DFT results

r2SCAN+rVV10 predicts that tetragonal potassium iron phosphide (KFeP) (P4/nmm, tetragonal) has a unit cell volume (Z = 2) of 122.9 Å³.

SevenNet-l3i5 (machine-learned potential) predicts that monoclinic BiSbAsPO8 (Pm, monoclinic) has a conventional cell volume of 179.2 Å³, a number of atoms in the cell of 12 and a volume per atom of 14.94 Å³.

PBE predicts that tetragonal intermetallic Ho4Co3Ga16 (P4/mmm, tetragonal) has a volume of the unit cell (23 atoms) of 401.6 Å³.

LDA gives rock-salt ScSb (Fm-3m) a cell volume of 188.6 Å³, a number of formula units Z of 4 and a volume per atom of 23.57 Å³.

r2SCAN-L predicts that LaCoAl6 (P4/mmm) has a unit cell volume (Z = 1) of 146.6 Å³.

r²SCAN gives tetragonal yttrium palladium rhodium germanide (YPdRhGe2) (I-4m2, tetragonal) a unit cell volume of 177.2 Å³ and a number of atoms in the cell of 10.

r²SCAN predicts that monoclinic Hg3Sb2OF6 (C2, monoclinic) has a volume of the conventional unit cell of 520.3 Å³, a number of formula units Z of 2 and a volume per atom of 21.68 Å³.

PBE+D3 gives GdRh2Si2 (I4/mmm) a volume of the unit cell (Z = 2) of 161.1 Å³ and a volume per atom of 16.11 Å³.

PET-MAD-S 1.6 (machine-learned potential) predicts that Hf2Ti2IrCu (P4/mmm) has a conventional cell volume of 101.8 Å³ and a number of formula units Z of 1.

r2SCAN+rVV10 gives orthorhombic lanthanum zinc silicide (La3ZnSi2) (Pnma, orthorhombic) a unit cell volume (Z = 4) of 628.6 Å³.

PBEsol predicts that HgCdSTe (R3m) has a cell volume V (hexagonal axes) of 353.1 Å³ and a number of formula units Z of 3.

MS2 gives scheelite calcium tungstate a volume of the conventional unit cell (24 atoms) of 311.1 Å³ and a volume per atom of 12.96 Å³.

r2SCANh predicts that orthorhombic Cs2ZnSiO4 (Imm2, orthorhombic) has a volume of the conventional unit cell (Z = 2) of 341.6 Å³ and a volume per atom of 21.35 Å³.

PET-MAD-S 1.6+D3(BJ) (machine-learned potential) predicts that monoclinic Ga3Te2S (C2/m, monoclinic) has a cell volume of 679.1 Å³ and a number of atoms in the cell of 24.

r2SCAN+rVV10 predicts that KZnSb (P-6m2) has a cell volume V (Z = 1) of 92.40 Å³.

MACE-MPA-0 (machine-learned potential) gives tetragonal Lu2AsBi (P4/nmm, tetragonal) a conventional cell volume of 238.1 Å³ and a number of atoms in the cell of 8.